DFT results

[r2SCAN+rVV10 and r2SCAN] YCuTe2 in P3m1: centre of the most intense infrared absorption band = 134 cm-1, IIR of the strongest band = 406 km/mol, total IR intensity = 782 km/mol, highest infrared-active longitudinal optical mode frequency = 205 cm-1
[DFT (r2SCAN)] wadeite-type SnRb2Si3O9: centre of the most intense infrared absorption band = 960 cm-1, IIR of the strongest band = 2918 km/mol, total IR intensity = 9983 km/mol, highest infrared-active longitudinal optical mode frequency = 1139 cm-1
[DFT (r2SCAN)] HfZrON2 in I4mm: centre of the most intense infrared absorption band = 433 cm-1, IIR of the strongest band = 6822 km/mol, total IR intensity = 9172 km/mol, highest infrared-active longitudinal optical mode frequency = 943 cm-1
[DFT (r2SCAN)] Zn4RbP3 in P4/mmm: centre of the most intense infrared absorption band = 146 cm-1, IIR of the strongest band = 1909 km/mol, total IR intensity = 3234 km/mol, highest infrared-active longitudinal optical mode frequency = 317 cm-1
[DFT (r2SCAN)] Ba3Ge6O9N4 in P3: centre of the most intense infrared absorption band = 735 cm-1, IIR of the strongest band = 4494 km/mol, total IR intensity = 14551 km/mol, highest infrared-active longitudinal optical mode frequency = 892 cm-1
[r2SCAN+rVV10 and r2SCAN] MgBa2Sb2 in Cmc21: centre of the most intense infrared absorption band = 234 cm-1, IIR of the strongest band = 225 km/mol, total IR intensity = 1115 km/mol, highest infrared-active longitudinal optical mode frequency = 249 cm-1
[r2SCAN+rVV10 and PBEsol+U] Nb3Br8 in P-3m1: centre of the most intense infrared absorption band = 200 cm-1, IIR of the strongest band = 594 km/mol, total IR intensity = 1102 km/mol
[r2SCAN+rVV10 and r2SCAN] HgAsP in R3m: centre of the most intense infrared absorption band = 339 cm-1, IIR of the strongest band = 24.8 km/mol, total IR intensity = 25.8 km/mol, highest infrared-active longitudinal optical mode frequency = 427 cm-1
[r2SCAN+rVV10 and r2SCAN] Bi4Te3S3 in R3m: centre of the most intense infrared absorption band = 84 cm-1, IIR of the strongest band = 4818 km/mol, total IR intensity = 7946 km/mol, highest infrared-active longitudinal optical mode frequency = 239 cm-1
[r2SCAN and HSE06] NH4GdP4O12 in C2/c: centre of the most intense infrared absorption band = 997 cm-1, IIR of the strongest band = 2666 km/mol, total IR intensity = 17681 km/mol, highest infrared-active longitudinal optical mode frequency = 3381 cm-1
[r2SCAN and PBEsol+U] NiIn2S4 in Imma: centre of the most intense infrared absorption band = 237 cm-1, IIR of the strongest band = 489 km/mol, total IR intensity = 2364 km/mol, highest infrared-active longitudinal optical mode frequency = 367 cm-1
[r2SCAN+U and HSE06] MnCa3N3 in P63/m: centre of the most intense infrared absorption band = 709 cm-1, IIR of the strongest band = 2582 km/mol, total IR intensity = 6140 km/mol, highest infrared-active longitudinal optical mode frequency = 795 cm-1
[r2SCAN and PBEsol+U] Sc2MnSe2S2 in Cm: centre of the most intense infrared absorption band = 211 cm-1, IIR of the strongest band = 892 km/mol, total IR intensity = 4050 km/mol, highest infrared-active longitudinal optical mode frequency = 360 cm-1
[r2SCAN+rVV10 and r2SCAN] Tl6SCl4 in P4/mnc: centre of the most intense infrared absorption band = 90 cm-1, IIR of the strongest band = 1180 km/mol, total IR intensity = 3001 km/mol, highest infrared-active longitudinal optical mode frequency = 242 cm-1
[r2SCAN+rVV10 and r2SCAN] ZnN2H4Te in P21: centre of the most intense infrared absorption band = 3386 cm-1, IIR of the strongest band = 395 km/mol, total IR intensity = 2654 km/mol, highest infrared-active longitudinal optical mode frequency = 3435 cm-1
[r2SCAN+U and HSE06] VLaF5 in C2/c: centre of the most intense infrared absorption band = 446 cm-1, IIR of the strongest band = 739 km/mol, total IR intensity = 2039 km/mol, highest infrared-active longitudinal optical mode frequency = 591 cm-1
[DFT (r2SCAN)] CuSrSF in P4/nmm: centre of the most intense infrared absorption band = 155 cm-1, IIR of the strongest band = 385 km/mol, total IR intensity = 1067 km/mol, highest infrared-active longitudinal optical mode frequency = 400 cm-1
[PBEsol+U] Cu3Sr2O4Br2 in I4/mmm: centre of the most intense infrared absorption band = 466 cm-1, IIR of the strongest band = 1982 km/mol, total IR intensity = 4811 km/mol, highest infrared-active longitudinal optical mode frequency = 625 cm-1
[r2SCAN+U and HSE06] Fe2Ti2O7 in C2/m: centre of the most intense infrared absorption band = 659 cm-1, IIR of the strongest band = 2512 km/mol, total IR intensity = 16253 km/mol, highest infrared-active longitudinal optical mode frequency = 1027 cm-1
[DFT (r2SCAN)] ScAs3O9 in Cc: centre of the most intense infrared absorption band = 854 cm-1, IIR of the strongest band = 1173 km/mol, total IR intensity = 9863 km/mol, highest infrared-active longitudinal optical mode frequency = 1026 cm-1
[r2SCAN+rVV10 and r2SCAN] Ag2AsPSe4 in P1: centre of the most intense infrared absorption band = 340 cm-1, IIR of the strongest band = 108 km/mol, total IR intensity = 726 km/mol, highest infrared-active longitudinal optical mode frequency = 380 cm-1
[r2SCAN+U and HSE06] TiNi4GeO8 in F-43m: centre of the most intense infrared absorption band = 633 cm-1, IIR of the strongest band = 5629 km/mol, total IR intensity = 9795 km/mol, highest infrared-active longitudinal optical mode frequency = 784 cm-1